r2SCAN+U run on Be3Mn4Ge3O12Se [P-43n] finished: modulus of the manganese nuclear quadrupole coupling e²Qq/h = 3.68 MHz, maximum manganese nuclear quadrupole resonance (NQR) frequency = 1.10 MHz, zz component of the Ge electric-field-gradient tensor in its principal axis system = 0.75 ×10²¹ V/m², EFG asymmetry parameter η at the Ge site = 0.00, modulus of the germanium nuclear quadrupole coupling e²Qq/h = 3.57 MHz, maximum germanium nuclear quadrupole resonance (NQR) frequency = 0.595 MHz